Simulation summary

B1 cadmium oxide
functional: r2SCAN0
TO phonon at Γ: 272 cm⁻¹
measured: zone-centre TO phonon 270 cm⁻¹ (cubic)